1. LaLuO₂F₂ (P2₁): DFT-HSE06 unit cell volume 181.8 Å³, number of formula units Z 2
2. AlV₃O₆ (C2): r2SCAN+U unit cell volume 850.4 Å³, number of atoms in the cell 80
3. Sc₂C (R3̄m): MS-B86bl unit cell volume (hexagonal axes, Z = 3) 162.8 Å³
4. BaPb₂Cl₆ (P3̄1m): r2SCAN+rVV10 unit cell volume 306.4 Å³, number of formula units Z 1
5. LiMoP₂O₇ (P2₁): r2SCAN+U unit cell volume 277.4 Å³, number of formula units Z 2
6. WVN₂ (P6̄m2): DFT-r2SCAN unit cell volume (4 atoms) 37.61 Å³
7. FePtGe (F4̄3m): DFT-r2SCAN unit cell volume 203.5 Å³, number of formula units Z 4
8. K₂TaBiO₆ (Fm3̄m): MACE-MPA-0 (machine-learned potential) unit cell volume (40 atoms) 573.8 Å³
9. Rh2MoO6 (P2): DFT-r2SCAN unit cell volume 189.5 Å³, number of formula units Z 2
10. AgSi2Sb2As (Cc): DFT-r2SCAN unit cell volume 630.1 Å³, number of atoms in the cell 24
11. BaCa₃Pd₂O₆ (C2): DFT-r2SCAN unit cell volume 345.9 Å³, number of formula units Z 2, volume per atom 14.41 Å³
12. TiRu₃RhAl₃ (Amm2): DFT-PBEsol unit cell volume (Z = 2) 214.3 Å³